Computed values

Calculations on triple perovskite Ba₃NiNb₂O₉ with r2SCAN+U yield a specific heat at 300 K of 0.388 J/(g K).